Computed values

Formula  Symmetry  Theory  V/N [Å³/atom]
triclinic Sn7Ge15IrO44(PO4)  P1  r2SCANh  13
La3Mn4Si4  I-43m  r²SCAN  21
Rb2Cu(O2)Cl4  I4/mmm  r2SCAN+rVV10  26
K3Hf6N8  P-31m  r²SCAN  15